| formula | symmetry | system | method | remark | formation energy of a pair of neighbouring anti-site defects [eV] |
|---|---|---|---|---|---|
| Zr2Cr4Si5 | Ibam | Cr and Zr on each other's sites, charge: 0 | r²SCAN | - | 1.39 |
| rhombohedral CdZnSe<sub>2</sub> | #160 | Cd–Zn antisite pair, charge: 0 | r2SCAN+rVV10 | - | -0.23 |
| rhombohedral Cr<sub>2</sub>O<sub>3</sub> | #167 | Cr–O antisite pair, charge: 0 | r2SCAN+U | ends as another defect, in which an exchanged atom lies far from the site that it was given | 14.88 |
| KLiSe | P4/nmm | K and Li on each other's sites, charge: 0 | r²SCAN | - | 1.98 |
| cubic Ti<sub>2</sub>C | #227 | C–Ti antisite pair, charge: 0 | r²SCAN | ends as another defect, in which an exchanged atom lies far from the site that it was given | 11.06 |
| rhombohedral Sb<sub>4</sub>Te<sub>3</sub> | #166 | Sb–Te antisite pair, charge: 0 | r2SCAN+rVV10 | - | 0.26 |
| β-PbO | #57 | O–Pb antisite pair, charge: 0 | r2SCAN+rVV10 | ends as another defect, in which an exchanged atom lies far from the site that it was given | 8.44 |
| monoclinic HgZn<sub>2</sub>Se<sub>3</sub> | #9 | Hg–Zn antisite pair, charge: 0 | r2SCAN+rVV10 | - | 0.05 |
| orthorhombic BaFe<sub>2</sub>OS<sub>2</sub> | #59 | Ba–Fe antisite pair, charge: 0 | r²SCAN | ends as another defect, in which an exchanged atom lies far from the site that it was given | 3.43 |
| hexagonal NiSe | P63/mmc | Ni and Se on each other's sites, charge: 0 | r²SCAN | - | 4.71 |
| tetragonal Fe<sub>6</sub>GaSi | #123 | Ga–Si antisite pair, charge: 0 | r²SCAN | - | 0.05 |
| BaCu(CO3)F2 | Pbcm | Ba and Cu on each other's sites, charge: 0 | r²SCAN | ends as another defect, in which an exchanged atom lies far from the site that it was given | 4.06 |
| antiperovskite Ba<sub>3</sub>SnO | - | Ba–Sn antisite pair, charge: 0 | r2SCAN+rVV10 | - | 6.01 |
| beta′-As<sub>2</sub>Te<sub>3</sub> | - | As–Te antisite pair, charge: 0 | r2SCAN+rVV10 | - | 0.56 |
| fluorite-type NiSi<sub>2</sub> | - | Ni–Si antisite pair, charge: 0 | r²SCAN | - | 1.89 |
| parsonsite (Pb<sub>2</sub>UO<sub>2</sub>(PO<sub>4</sub>)<sub>2</sub>) | - | Pb–U antisite pair, charge: 0 | r²SCAN | - | 3.47 |
| Cr3(PO4)2 | P21/c | O and P on each other's sites, charge: 0 | r2SCAN+U | ends as another defect, in which an exchanged atom lies far from the site that it was given | 9.73 |